First-principles data

formula & space group & case & functional & result \\
\hline
Fe10ZrY & Pmmm, orthorhombic & - & r2SCAN meta-GGA & mean Bader charge on yttrium atoms 1.65 e; mean Bader charge on zirconium atoms 1.61 e; mean Bader charge on iron atoms -0.33 e \\
NbSeTe & - & sheet, two layers, turned 180°, Se over Nb & r²SCAN+rVV10 & computed VBM–CBM gap 0.00 eV \\